Computed values

Q: What does r2SCAN give for CaAl2S4 (calcium thioaluminate) (No. 82)?
A: The total spin moment is 0.00 μB/formula unit.

Q: What does r2SCAN give for Bi2O6Re (No. 41)?
A: The total spin moment is 0.54 μB/formula unit.

Task: estimate the r2SCAN+rVV10 result for GePbS2 (No. 26).
Answer: total spin moment 0.00 μB/formula unit

Task: estimate the r2SCAN result for Ag11Mo(PO4)4 (I-4) (remark: the magnetic order is undecided).
Answer: total spin moment 3.75 μB/formula unit

Q: What does r2SCAN+rVV10 give for Ag2NpSe4Tl2 (No. 12)?
A: The total spin moment is 0.00 μB/formula unit.

Q: What does r2SCAN+rVV10 give for AgCsKNbS4 (No. 15)?
A: The total spin moment is 0.00 μB/formula unit.

Q: What does r2SCAN give for Cr4InS8 (No. 216)?
A: The total spin moment is 11.00 μB/formula unit.

Q: What does rMS-RPBEl give for Fe3Ge2Zn (No. 191) (remark: other calculations of this phase find no net moment)?
A: The total spin moment is 5.11 μB/formula unit.